Calculated properties

compound	space group	theory	minimum first-shell coordination distance d_min of Mg [Å]	longest Mg–X distance (X = first-shell neighbor) [Å]
Sr2CaMgCu4Sb4	C2/m	r2SCAN	3.031	3.222